{"compound": "gold overlayer separated from the (110) surface of InP by 2 planes of MgS", "method": "PBEsol line-up and work functions (HSE06 valence edge cancels)", "Schottky pinning parameter S": 0.43}